Calculated properties

Cu2AlGa3O8 (R-3m) by MACE-MPA-0 (machine-learned potential) -> unit-cell volume (hexagonal axes) 439.5 Å³, number of atoms in the cell 42
Na₂IrF₆ (P3̄1m) by r2SCAN -> unit-cell volume 118.7 Å³, number of formula units Z 1
HfNi₂Ir (P4/mmm) by r2SCAN -> unit-cell volume 54.56 Å³, number of formula units Z 1
SrCo₅P₂ (Immm) by PBEsol -> unit-cell volume 203.3 Å³, number of atoms in the cell 16
In₂₇As₂₄S₄ (R3) by r2SCAN+rVV10 -> unit-cell volume (hexagonal axes, Z = 3) 4660 Å³
ZnNi2Co2O8 (Imm2) by r2SCAN+U -> unit-cell volume 254.8 Å³, number of formula units Z 2
ZnSc₂GeO₆ (I4/m) by MACE-MPA-0 (machine-learned potential) -> unit-cell volume (Z = 2) 214.7 Å³, volume per atom 10.74 Å³
In₂SiSe₃ (P1̄) by r2SCAN+rVV10 -> unit-cell volume 331.1 Å³, number of atoms in the cell 12
La₄Mn₃Sb₈ (P4̄m2) by PBE -> unit-cell volume (Z = 1) 413.1 Å³
Fr₂ThCdPo₄ (C2) by r2SCAN+rVV10 -> unit-cell volume (Z = 2) 785.4 Å³
In₂GaP₃ (I4̄m2) by PBE+D3 -> unit-cell volume (12 atoms) 290.1 Å³
Hf₂Ir₂Co₂InSn (P4̄m2) by r2SCAN -> unit-cell volume 130.4 Å³, number of atoms in the cell 8
SrCa₂Zn₃ (P4/mmm) by MACE-MPA-0 (machine-learned potential) -> unit-cell volume (Z = 1) 160.4 Å³
PtBe2 (Fddd) by r2SCAN -> unit-cell volume 249.4 Å³, number of formula units Z 8
Nb₄Zn₃ (P6/mmm) by mBEEF -> unit-cell volume (7 atoms) 110.6 Å³
SrMgSeTe (R3m) by PBE -> unit-cell volume (hexagonal axes) 346.0 Å³, number of formula units Z 3